## CsSnBr₂Cl (space group P4/mmm)
an independent-particle absorption spectrum (r²SCAN+rVV10, shifted to HSE06's gap) results
theoretical maximum solar cell efficiency for a film 50 nm thick: 11.0 %
589 nm birefringence: 0.307
optical constant n at 589 nm: 2.59
calculated absorption onset relative to the band gap: 0.04 eV